According to SevenNet-0 (machine-learned potential), SrIn2 (P6_3/mmc) has a cell volume V (6 atoms) of 183.8 Å³.
At the r2SCAN+rVV10 level, Bi8Se (P-3m1) shows a cell volume V (9 atoms) of 295.0 Å³ and a volume per atom of 32.78 Å³.
At the PET-OMat-S (machine-learned potential) level, ZrCoH2 (Cmmm) shows a cell volume V (16 atoms) of 141.0 Å³.
According to GGA-PBEsol, TiRu (P4/mmm) has a cell volume V of 28.26 Å³, a number of atoms in the cell of 2 and a volume per atom of 14.13 Å³.
At the r2SCAN+rVV10 level, YVO4 (I4_1/amd) shows a cell volume V of 316.6 Å³, a number of atoms in the cell of 24 and a volume per atom of 13.19 Å³.
According to r²SCAN, Mn3CAs (P-4m2) has a cell volume V of 67.50 Å³ and a number of formula units Z of 1.
According to r²SCAN, Rh6Sn5B2 (P-62m) has a cell volume V (Z = 1) of 210.7 Å³.
At the GGA-PBEsol level, Sc2MgFeRh2 (P-3m1) shows a cell volume V of 91.98 Å³, a number of atoms in the cell of 6 and a volume per atom of 15.33 Å³.
At the GGA-PBEsol level, cubic ReO3 shows a cell volume V of 52.57 Å³ and a number of atoms in the cell of 4.
At the GGA-PBEsol level, TaPd3 (Pmmn) shows a cell volume V of 119.6 Å³ and a number of atoms in the cell of 8.
At the r2SCAN+D4 level, Sb4Te7 (R-3m) shows a cell volume V (hexagonal axes) of 1077 Å³ and a number of formula units Z of 3.
At the r²SCAN level, SrCa3Ge2 (Pmc2_1) shows a cell volume V (12 atoms) of 350.3 Å³ and a volume per atom of 29.19 Å³.
According to GGA-PBEsol, RaF2 (Fm-3m) has a cell volume V of 253.7 Å³, a number of atoms in the cell of 12 and a volume per atom of 21.14 Å³.
According to r2SCAN+rVV10, Ti6Sn4W3MoO32 (P1) has a cell volume V of 517.5 Å³ and a number of formula units Z of 1.
According to r²SCAN, Sr16Bi7PdPtSc7O48 (P-1) has a cell volume V of 1091 Å³, a number of atoms in the cell of 80 and a volume per atom of 13.64 Å³.
According to PET-MAD-S 1.6 (machine-learned potential), Y4IrSe3 (Cmmm) has a cell volume V of 395.3 Å³ and a number of atoms in the cell of 16.